Calculated properties

We ran PET-OMat-S (machine-learned potential) on Cu2CdSnO4 (space group P-3m1) and found that its unit cell volume is 120.8 Å³ and its number of atoms in the cell is 8.
When CdSiGeO5 (space group C2/c) is calculated with DFT (PBEsol), the cell volume is 339.0 Å³ and the number of formula units Z is 4.
When GeCl3 (space group R-3) is calculated with r2SCAN+D3(BJ), the conventional cell volume (hexagonal axes, 24 atoms) is 714.5 Å³.
When Mg4P2O (space group I4/mmm) is calculated with TPSS, the volume of the conventional unit cell is 220.5 Å³ and the number of formula units Z is 2.
We ran rVV10 on C2CdN2S2 (space group P21/c) and found that its volume of the conventional unit cell is 259.2 Å³ and its number of atoms in the cell is 14.
When NbTaWMo (space group Pmmm) is calculated with PET-MAD-S 1.6 (machine-learned potential), the unit-cell volume (4 atoms) is 67.53 Å³ and the volume per atom is 16.88 Å³.
When ZrSb2 (space group Fddd) is calculated with DFT (PBE), the unit cell volume is 564.3 Å³ and the number of formula units Z is 8.
When AlSiSe (space group R-3m) is calculated with r2SCAN+rVV10, the volume of the unit cell (hexagonal axes) is 421.4 Å³ and the number of formula units Z is 6.
When vacancy-ordered double perovskite Rb2SnCl6 (space group Fm-3m) is calculated with DFT (PBEsol), the volume of the unit cell (Z = 4) is 1021 Å³.
We ran DFT (r2SCAN) on 2H-GaSb and found that its cell volume is 115.2 Å³ and its number of formula units Z is 2.
We ran DFT (PBE) on Sr2HfSnO6 (space group P4/m) and found that its conventional cell volume is 138.6 Å³, its number of atoms in the cell is 10 and its volume per atom is 13.86 Å³.
We ran r2SCAN+rVV10 on CaIn2Bi2 (space group P63/mmc) and found that its unit cell volume is 337.4 Å³ and its number of formula units Z is 2.
We ran BLYP on siderite (FeCO3) and found that its unit cell volume (hexagonal axes) is 309.3 Å³ and its number of formula units Z is 6.
We ran MACE-MPA-0 (machine-learned potential) on LiSnNO (space group Pca21) and found that its unit cell volume is 216.0 Å³ and its number of atoms in the cell is 16.
We ran DFT (PBEsol) on ZnTaVO6 (space group P1) and found that its unit cell volume is 128.1 Å³ and its number of atoms in the cell is 9.
When LuLaSn6 (space group P4/mmm) is calculated with DFT (PBE), the cell volume (8 atoms) is 214.6 Å³.